Calculated properties

CsNa$_{2}$CeBr$_{6}$ in R3, no. 146 / HSE06 / calculated E$_{g}$ 4.83 eV
ZrTiMoPt in F-43m / r2SCAN (remark: metallic, and in good metals electrons carry most of the heat) / bulk-to-shear modulus ratio 2.32 / longitudinal acoustic velocity 5.28 km/s / speed of sound (transverse waves) 2.76 km/s / Debye-averaged speed of sound 3.09 km/s / θ$_{D}$ 359 K / minimum lattice thermal conductivity 0.92 W/mK
Ca$_{4}$BiAsO in I4mm, no. 107 / HSE06 + SOC / undoped Seebeck coefficient at 600 K -30 μV K⁻¹ / undoped Seebeck coefficient at 900 K -38 μV K⁻¹
K$_{3}$HSe in Pm$\bar{3}$m, no. 221 / r2SCAN + SOC / spin-orbit split-off energy 0.31 eV / VB spin splitting 0.00 meV / VB spin-splitting coefficient α 0.00 eV Å / SOC-induced conduction-band spin splitting 0.00 meV / linear spin-splitting coefficient of the conduction band 0.00 eV Å
VInO$_{3}$ in C2/c, no. 15, chemically disordered alloy / r2SCAN+U / mean absolute spin magnetic moment within V atomic spheres 1.52 μ_B
C$_{7}$H$_{6}$N$_{4}$NiS$_{2}$ in P2$_{1}$/c, no. 14 / r2SCAN+rVV10 / shortest C–H bond length 1.08 Å / shortest C–N bond length 1.17 Å / shortest C–S bond length 1.63 Å / shortest Ni–N bond length 1.95 Å
Cr$_{3}$MnAs$_{4}$ in P2/m, no. 10 / r2SCAN / free-carrier plasma frequency 3.13 eV / rms Fermi velocity ⟨v_F²⟩^(1/2) 5.17 ×10⁵ m/s / λ × ρ$_{0}$ 27.7 ×10⁻¹⁶ Ω m² / ħω_p,min 2.90 eV / Drude plasma energy (maximum over directions) 3.47 eV / ρ$_{0λ}$ along the best axis 23.5 ×10⁻¹⁶ Ω m²
BiFeOTe$_{2}$ in P1, no. 1 / r2SCAN / relative change in magnetic moment per unit volumetric strain, (dM/M)/(dV/V) 0.26 / bulk modulus 24.9 GPa
CuSeF in P2/m / r2SCAN / magnetic moment per atom 0.00 μB per atom
CaZrGeO$_{5}$ in P$\bar{1}$, no. 2, aluminum-on-zirconium substitution, Wyckoff position 1a (0, 0, 0) / r2SCAN with HSE06 band edges (remark: further charges may be stable) / (0/-1) acceptor level above the valence band 1.82 eV / (0/-1) acceptor level below the conduction band 3.84 eV
MnAl$_{4}$C$_{2}$ in C2/m, no. 12 / r2SCAN / bulk modulus 106 GPa
orthorhombic Sr3TiMoO7 in Imm2 / r2SCAN+U / modulus of the molybdenum nuclear quadrupole coupling e²Qq/h 2.26 MHz / highest nuclear quadrupole resonance frequency of molybdenum 0.616 MHz
Ta$_{6}$CoGa$_{2}$ in P$\bar{6}$2m, no. 189 / r2SCAN / CIELAB lightness 78 / CIE 1976 a* coordinate 0.00 / CIELAB b* 2 / C*$_{ab}$ 2
(1 1 1)-oriented B2 MgAg surface in Pm$\bar{3}$m, no. 221, Ag termination above Mg and, on the other side, Mg termination above Ag / r2SCAN / average surface energy 1.12 J m⁻² / mean tensile surface stress τ (in-plane average) 0.6 N/m
Yb$_{2}$Ti(BO$_{3}$)$_{2}$ in C2/m, no. 12 / r2SCAN+U / abs(m$_{spin}$) on Ti (SOC) 1.28 μ_B
Pb2SnCl6 in P42/mnm / r2SCAN+rVV10 / ab-plane hole mass 1.7 m₀ / m$_{h}$* along c 3.1 m₀
half-Heusler MnPdSb in F-43m / r2SCAN / average Mn Bader charge 0.91 e / average Pd Bader charge -0.90 e / average Sb Bader charge -0.01 e
Hf$_{2}$ZrN$_{4}$ in Cmcm, no. 63 / r2SCAN / mass density 9.99 g/cm3 / energy relative to the most stable decomposition products -5 meV/atom / cohesive energy 7.22 eV/atom
CaCe$_{3}$Se$_{2}$S$_{2}$ in Cmmm, no. 65, SL with (m, n) = (1, 1) / PBEsol / formation energy from the elements -1.92 eV/atom
Y2Zn2Te in R-3m / r2SCAN / Re ε$_{r}$ at 633 nm wavelength 0.35 / ε″(633 nm) 6.4
Ba2Mg6PbSi2 in Cm / SevenNet-l3i5 (machine-learned potential) (remark: without LO-TO splitting) / highest phonon wavenumber at q = 0 (without LO–TO splitting) 252 cm-1
TiCuFeAl in F-43m / PET-OMat-S (machine-learned potential) / V/N 13.1 Å3/atom
La$_{6}$BiSb$_{3}$Te$_{2}$ in C2/m, no. 12 / r2SCAN+rVV10 / E$_{F}$-referenced center of mass of the occupied Te 5s partial DOS -12.00 eV / 5p orbital population per Te atom (occupied states) 4.5 / E$_{F}$-referenced center of mass of the occupied Te 5p partial DOS -3.76 eV
NiGa$_{2}$Se$_{4}$ in P$\bar{3}$m1, no. 164 / Meep, on r2SCAN with the gap of HSE06 / image contrast of the mask's dense lines 97.5 % / reticle-induced offset in best focus between two pitches 5.3 nm